Al1 Co1 La3 S7 (space group P6$_{3}$) (NM calculation) was studied in PBEsol, where its energy relative to the ferromagnetic start equals 90.44 meV per Co atom.